DFT results

crystal & symmetry & theory & result \\
\hline
Nb5Pd4Au & P4/mmm, tetragonal & r²SCAN & Fermi-level DOS projected onto Nb 4d orbitals (per eV per Nb atom) 0.99; Fermi-level DOS projected onto Pd 4d orbitals (per eV per Pd atom) 0.32; Fermi-level DOS projected onto Au 5d orbitals (per eV per Au atom) 0.14 \\
KGeAs & P6_3mc, hexagonal & r²SCAN+rVV10 & 3p orbital population per K atom (occupied states) 6.0; occupied K 3p band centre relative to the VBM -15.08 eV; 4s orbital population per Ge atom (occupied states) 1.6; occupied Ge 4s band centre relative to the VBM -8.02 eV; 4p orbital population per Ge atom (occupied states) 2.6; occupied Ge 4p band centre relative to the VBM -3.12 eV \\